Computed values

compound; symmetry; case; theory; remark; result
Ga2O8V3(010) slab; Cmce; O termination above V; r2SCAN; -; surface formation energy 1.25 J/m²
Cr3O8Zn2; P-1; -; r2SCAN+U; -; effective mass of electrons 3.70 m₀
NiRhTi6; Pm-3; -; MACE-MPA-0 (machine-learned potential); without LO-TO splitting; top zone-centre optical mode 251 1/cm
Ba2LaNbO6; C2/m; Nb vacancy; r2SCAN with HSE06 band edges; -; "E(2+/3+) - E_VBM 1.08 eV; E_CBM - E(2+/3+) 3.50 eV; E(3-/1-) - E_VBM 2.04 eV; E_CBM - E(3-/1-) 2.54 eV"
La3YCo8P8; P4/mmm; -; r2SCAN; -; "electric field gradient Vzz at Y -2.05 ×10²¹ V/m²; η of the EFG at Y 0.00"
Li4CrSbPo2O12; P1; -; r2SCAN; -; "convex hull distance ΔE_hull 135 meV per atom; energy of cohesion 4.12 eV atom⁻¹; density 6.02 g/cm3; SOC-corrected formation energy -1.511 eV atom⁻¹"
AlBa2Ge; R3m; -; r2SCAN; -; ΔHf -0.45 eV atom⁻¹
AlCr3N2; P63/mmc; lattice parameters set to Ti3AlN2 values; PBEsol+DMFT; -; "long-time d-shell moment in the paramagnet (maximum over sites) 2.885 μB; largest instantaneous d-shell magnetic moment 3.169 μB"
Cl6GaPaRb; P-31c; -; r2SCAN+rVV10; -; volume per atom 32.5 Å^3/atom
CoCr2Sc; P4mm; -; r2SCAN; -; "max. atomic moment 3.06 μB; μ0M 0.00 T; absolute value of the spin polarization at EF 0.00 %"
Na2AgPO4; Pmn21; -; HSE06; -; "calculated direct gap Eg^dir 4.12 eV; density 3.71 g/cm3; energy above the lowest-energy combination of other phases -3 meV per atom"
CsLuMgSe3; Cmcm; -; r2SCAN+rVV10; -; ΔHf -1.79 eV atom⁻¹
Hf2FePd; P4/mmm; -; r2SCAN; -; volume per atom 17.1 Å^3/atom
PPdRu; F-43m; -; r2SCAN; -; "stiffness matrix element C11 452 GPa; stiffness matrix element C12 113 GPa; stiffness matrix element C44 55.7 GPa"
FeO6Pm3; Cmc21; -; r2SCAN+U; -; volume per atom 14.7 Å^3/atom
Ba2CaCuF14Mn2; C2/c; -; r2SCAN+U; -; volume per atom 13.7 Å^3/atom